Calculated properties

r2SCAN+rVV10 gives FeB-type TiB a volume of the unit cell of 84.36 Å³, a number of atoms in the cell of 8 and a volume per atom of 10.54 Å³.
r2SCAN+rVV10 predicts that KZnAs [P4/nmm] has a volume of the unit cell of 142.0 Å³ and a number of formula units Z of 2.
PET-MAD-S 1.6 (machine-learned potential) gives hcp Pt [P6_3/mmc, No. 194] a volume of the unit cell (2 atoms) of 31.06 Å³ and a volume per atom of 15.53 Å³.
PBEsol gives SrZn2F6 [C2/m, No. 12] a volume of the unit cell (Z = 2) of 263.1 Å³ and a volume per atom of 14.62 Å³.
r2SCAN+rVV10 gives monoclinic Ho2O3 a volume of the unit cell of 400.2 Å³ and a number of atoms in the cell of 30.
PET-MAD-S 1.6 (machine-learned potential) gives Mg3Hg2Te5 [R3m, No. 160] a volume of the unit cell (hexagonal axes) of 1034 Å³ and a number of formula units Z of 3.
PBEsol predicts that Cu3Au-type TiIr3 has a volume of the unit cell of 56.32 Å³ and a number of atoms in the cell of 4.
MACE-MPA-0 (machine-learned potential) predicts that PbSiGe2 [Pmm2] has a volume of the unit cell (Z = 1) of 106.0 Å³.
PET-OMat-S (machine-learned potential) gives Zn2AsI [P3m1] a volume of the unit cell (4 atoms) of 98.62 Å³.
r²SCAN predicts that Ni2CuGa [I4/mmm, No. 139] has a volume of the unit cell (8 atoms) of 90.52 Å³.
r²SCAN predicts that Pd6CuBi [P4/mmm, No. 123] has a volume of the unit cell of 125.5 Å³ and a number of atoms in the cell of 8.
SevenNet-l3i5 (machine-learned potential) gives ordered Zr0.75Ti0.25O2 [Amm2, No. 38] a volume of the unit cell (24 atoms) of 274.0 Å³.
r²SCAN gives LaAg(SO4)2 [P-1, No. 2] a volume of the unit cell of 307.7 Å³ and a number of formula units Z of 2.
TM predicts that Zr8AlGa [P4/m, No. 83] has a volume of the unit cell of 211.4 Å³ and a number of formula units Z of 1.
rev-vdW-DF2 gives HfNbS4 [C2/m, No. 12] a volume of the unit cell (Z = 2) of 243.5 Å³.
PBEsol gives Ca3NiN2O [P4/mmm] (remark: not the ground state) a volume of the unit cell of 101.7 Å³, a number of atoms in the cell of 7 and a volume per atom of 14.53 Å³.
r2SCAN+D3(BJ) predicts that LaPt2Ag2 [Fmmm, No. 69] has a volume of the unit cell (20 atoms) of 409.9 Å³ and a volume per atom of 20.50 Å³.
r²SCAN predicts that NaCl-type HfB has a volume of the unit cell (8 atoms) of 112.3 Å³.
PET-OMat-S (machine-learned potential) predicts that La3CoGa5 [P-62m] has a volume of the unit cell of 198.7 Å³ and a number of atoms in the cell of 9.
r²SCAN predicts that Rb3Y(AsO4)2 [P-3m1] has a volume of the unit cell (Z = 1) of 241.9 Å³.
r2SCAN+SOC gives Au6CuAgSn6 [R3, No. 146] a volume of the unit cell (hexagonal axes) of 951.3 Å³ and a number of formula units Z of 3.
PBEsol predicts that Rb2KAu3Bi2 [R-3m, No. 166] has a volume of the unit cell (hexagonal axes, 24 atoms) of 771.1 Å³.
PET-OMat-S (machine-learned potential) predicts that Ba4Ag8SnBiAs6 [I-42m] has a volume of the unit cell of 1005 Å³ and a number of atoms in the cell of 40.
LDA gives PdAuSn4 [P4/mmm, No. 123] a volume of the unit cell (Z = 1) of 137.6 Å³ and a volume per atom of 22.93 Å³.
r2SCAN+rVV10 predicts that Sc2Sn2O5 [P2_1/c, No. 14] has a volume of the unit cell (36 atoms) of 555.8 Å³.
r2SCAN+D3(BJ) predicts that CClN [Imm2, No. 44] (remark: doubtful) has a volume of the unit cell of 129.1 Å³ and a number of formula units Z of 2.
PBEsol predicts that SrTc2P2 [I4/mmm, No. 139] has a volume of the unit cell (Z = 2) of 177.0 Å³.
rigid-ion Morse (force field) gives ordered Ba0.8Sr0.2O [I4/m, No. 87] a volume of the unit cell (20 atoms) of 400.9 Å³.
r2SCAN+rVV10 gives PbTiGeO6 [P2_1/c, No. 14] a volume of the unit cell of 388.1 Å³ and a number of atoms in the cell of 36.
PET-OMat-S (machine-learned potential) gives Ti4GeB2P [P-6m2, No. 187] a volume of the unit cell (8 atoms) of 111.9 Å³.
r²SCAN gives Na2Cu2ZrS4 [C2/m, No. 12] a volume of the unit cell (18 atoms) of 333.0 Å³ and a volume per atom of 18.50 Å³.
optB86b-vdW predicts that Ti2VSn [P4/mmm] has a volume of the unit cell of 67.06 Å³, a number of atoms in the cell of 4 and a volume per atom of 16.76 Å³.